compound, space group, method, result
SmNi4Sb2, I4/mcm, r²SCAN, unit cell volume (28 atoms) 452.5 Å³; volume per atom 16.16 Å³
MgSnN2, P3m1, MACE-MPA-0 (machine-learned potential), unit cell volume 58.01 Å³; number of atoms in the cell 4
YCo4Sb2, P4_2/mnm, r²SCAN, unit cell volume 232.4 Å³; number of formula units Z 2
Na5TlCo2Hf2V6O24, C2/c, r²SCAN+U, unit cell volume 2045 Å³; number of atoms in the cell 160
CsCl-type RhAl, -, optB88-vdW, unit cell volume (Z = 1) 27.50 Å³; volume per atom 13.75 Å³
KRbNaInF6, F-43m, PET-MAD-S 1.6 (machine-learned potential), unit cell volume (40 atoms) 634.9 Å³
Cu3PSb, P-6m2, GGA-PBEsol, unit cell volume 92.21 Å³; number of formula units Z 1
Hf3Te, I-4, r²SCAN, unit cell volume (32 atoms) 703.9 Å³
BaPo, Fm-3m, PBEsol+D3, unit cell volume 344.0 Å³; number of atoms in the cell 8; volume per atom 43.00 Å³
Bi2SnSe4, R-3m, r²SCAN+rVV10, "unit cell volume (hexagonal axes, Z = 3) 597.2 Å³"
ordered Al0.375Ga0.625P0.25Sb0.75, Pm, r²SCAN, unit cell volume (16 atoms) 429.3 Å³
Ga5C4, P21/c, r²SCAN, unit cell volume (72 atoms) 1128 Å³
Mn3Fe6Al3C2, P4/mmm, r²SCAN, unit cell volume 162.5 Å³; number of formula units Z 1
RuSi, P2_1/c, optB88-vdW, unit cell volume 108.3 Å³; number of formula units Z 4
SrIn2O4, P2_1, GGA-PBEsol, unit cell volume 428.3 Å³; number of atoms in the cell 28; volume per atom 15.29 Å³
LiGa3, Pm-3m, r²SCAN, unit cell volume 64.13 Å³; number of formula units Z 1